Computed values

LiNd2IrO6 (space group P21/c) by r²SCAN → Curie-Weiss temperature ΘCW (4f moments not included) 13 K